Computed values

## CsAu2F7 in C2/c, p-type transport
HSE06 + SOC results
remark: The holes are so heavy that they may hop rather than move in bands, which the calculation assumes
highest power factor over relaxation time (300 K): 4.8 ×10¹⁰ W/(m K² s)
highest power factor over relaxation time (600 K): 5.0 ×10¹⁰ W/(m K² s)
highest power factor over relaxation time (900 K): 4.6 ×10¹⁰ W/(m K² s)

## Er(OH)2Cl in P21/m, holes
HSE06 results
highest power factor over relaxation time (300 K): 7.9 ×10¹⁰ W/(m K² s)
highest power factor over relaxation time (600 K): 21 ×10¹⁰ W/(m K² s)
highest power factor over relaxation time (900 K): 35 ×10¹⁰ W/(m K² s)

## InAl7N8 in Cm, electrons as charge carriers
HSE06 + SOC results
highest power factor over relaxation time (300 K): 2.2 ×10¹⁰ W/(m K² s)
highest power factor over relaxation time (600 K): 6.1 ×10¹⁰ W/(m K² s)
highest power factor over relaxation time (900 K): 11 ×10¹⁰ W/(m K² s)

## NaSnP in P63mc, holes
HSE06 + SOC results
highest power factor over relaxation time (300 K): 18 ×10¹⁰ W/(m K² s)
highest power factor over relaxation time (600 K): 35 ×10¹⁰ W/(m K² s)
highest power factor over relaxation time (900 K): 51 ×10¹⁰ W/(m K² s)

## type-II clathrate Ge in Fd-3m, electrons
HSE06 results
highest power factor over relaxation time (300 K): 7.2 ×10¹⁰ W/(m K² s)
highest power factor over relaxation time (600 K): 20 ×10¹⁰ W/(m K² s)
highest power factor over relaxation time (900 K): 33 ×10¹⁰ W/(m K² s)

## Ba2CdB6O12 in R-3, p-type transport
HSE06 + SOC results
highest power factor over relaxation time (300 K): 16 ×10¹⁰ W/(m K² s)
highest power factor over relaxation time (600 K): 21 ×10¹⁰ W/(m K² s)
highest power factor over relaxation time (900 K): 24 ×10¹⁰ W/(m K² s)

## HfTi2Pd4Sb4 in I-42m, electrons as charge carriers
r²SCAN + SOC results
remark: The undoped crystal's own electrons and holes change the coefficient by 10 μV/K or more up to 10¹⁸ per cm³ at 600 K and up to 10¹⁹ at 900 K, and the second set's often at heavier doping and lower temperature too. Those values, of which some even have their sign reversed, hang on the gap, and on giving electrons and holes the same relaxation time
highest power factor over relaxation time (300 K): 16 ×10¹⁰ W/(m K² s)
highest power factor over relaxation time (600 K): 40 ×10¹⁰ W/(m K² s)
highest power factor over relaxation time (900 K): 52 ×10¹⁰ W/(m K² s)

## anticotunnite Na2S, electrons as charge carriers
HSE06 + SOC results
highest power factor over relaxation time (300 K): 2.1 ×10¹⁰ W/(m K² s)
highest power factor over relaxation time (600 K): 5.9 ×10¹⁰ W/(m K² s)
highest power factor over relaxation time (900 K): 11 ×10¹⁰ W/(m K² s)

## Ba2SrO3 in Immm, electrons as charge carriers
HSE06 + SOC results
highest power factor over relaxation time (300 K): 9.7 ×10¹⁰ W/(m K² s)
highest power factor over relaxation time (600 K): 28 ×10¹⁰ W/(m K² s)
highest power factor over relaxation time (900 K): 50 ×10¹⁰ W/(m K² s)

## NaYMgWO6 in P21, p-type transport
HSE06 + SOC results
remark: The holes are so heavy that they may hop rather than move in bands, which the calculation assumes
highest power factor over relaxation time (300 K): 7.8 ×10¹⁰ W/(m K² s)
highest power factor over relaxation time (600 K): 9.9 ×10¹⁰ W/(m K² s)
highest power factor over relaxation time (900 K): 10 ×10¹⁰ W/(m K² s)

## SiTe2 in I-42d, p-type transport
r²SCAN + SOC results
remark: The undoped crystal's own electrons and holes change the coefficient by 10 μV/K or more up to 10¹⁸ per cm³ at 900 K, and the second set's often at heavier doping and lower temperature too. Those values hang on the gap, and on giving electrons and holes the same relaxation time. r2SCAN usually makes a gap too narrow. HSE06 gives these bands a gap of 1.35 eV
highest power factor over relaxation time (with a coefficient of at least 100 microvolt per K, 300 K): 3.1 ×10¹⁰ W/(m K² s)

## W2NiB2 in Immm, p-type transport
HSE06 + SOC results
highest power factor over relaxation time (300 K): 19 ×10¹⁰ W/(m K² s)
highest power factor over relaxation time (600 K): 43 ×10¹⁰ W/(m K² s)
highest power factor over relaxation time (900 K): 47 ×10¹⁰ W/(m K² s)